r²SCAN+rVV10 gives InVO2F4 [P21/m] a unit cell volume of 471.7 Å³, a number of atoms in the cell of 32 and a volume per atom of 14.74 Å³.

r²SCAN+D4 gives N4O9 [Amm2] a unit cell volume of 400.9 Å³, a number of formula units Z of 2 and a volume per atom of 15.42 Å³.

PET-OMAD-S (machine-learned potential) gives TaVO5 [P1] a unit cell volume (7 atoms) of 90.06 Å³.

DFT (PBEsol) predicts that CoCuAl [P2_1/m] has a unit cell volume (Z = 2) of 71.90 Å³.

hybrid DFT (HSE06) predicts that MgGeBi2 [I-42d] has a unit cell volume (16 atoms) of 547.3 Å³.

MACE-MPA-0 (machine-learned potential) gives LaAu2Cd2 [Fmmm] a unit cell volume of 482.1 Å³ and a number of atoms in the cell of 20.

DFT (PBE) gives cristobalite-type BPO4 a unit cell volume (Z = 2) of 131.5 Å³ and a volume per atom of 10.96 Å³.

DFT (r2SCAN) predicts that HfTaFe2 [Fm-3m] has a unit cell volume of 238.1 Å³ and a number of formula units Z of 4.

DFT (r2SCAN) gives wurtzite MgSe [P63mc] a unit cell volume of 105.2 Å³ and a number of formula units Z of 2.

DFT (PBEsol) gives Y5GaN6 [P-6m2] a unit cell volume of 191.8 Å³, a number of formula units Z of 1 and a volume per atom of 15.99 Å³.

DFT (PBEsol) predicts that PdPt7GeSi7 [P1] has a unit cell volume (16 atoms) of 240.2 Å³.

r²SCAN+rVV10 predicts that TbScS3 [Pnma] has a unit cell volume (20 atoms) of 421.6 Å³ and a volume per atom of 21.08 Å³.

r²SCAN+rVV10 gives Rb2S2 [P-62m] a unit cell volume (12 atoms) of 406.1 Å³.

DFT (PBEsol) predicts that Na2AlBS4 [C2] has a unit cell volume (16 atoms) of 308.0 Å³.

TPSS gives D019 Co3Mo [P63/mmc] a unit cell volume (8 atoms) of 90.09 Å³.

DFT (r2SCAN) predicts that hcp Sn has a unit cell volume of 53.96 Å³ and a number of atoms in the cell of 2.

DFT-LDA predicts that TiNbC2 [P4/mmm] has a unit cell volume of 41.29 Å³ and a number of atoms in the cell of 4.

r²SCAN+rVV10 gives cubic K2TeBr6 a unit cell volume (Z = 4) of 1198 Å³.

DFT (r2SCAN) gives Ti4AlSiN2 [P-6m2] a unit cell volume (8 atoms) of 101.2 Å³ and a volume per atom of 12.65 Å³.

r²SCAN+D4 predicts that AgBC4N4 [P-43m] has a unit cell volume of 186.6 Å³, a number of formula units Z of 1 and a volume per atom of 18.66 Å³.

r²SCAN+rVV10 gives Sr5PbP2 [I4/mcm] a unit cell volume (Z = 4) of 1048 Å³.

DFT (r2SCAN) predicts that YbPtSb [F-43m] has a unit cell volume (Z = 4) of 283.8 Å³.

DFT (r2SCAN) predicts that AgLaF4 [P4/mmm] has a unit cell volume (Z = 1) of 95.19 Å³.

DFT (r2SCAN) predicts that Sr3ScNb2O9 [P-3m1] has a unit cell volume (Z = 1) of 198.5 Å³.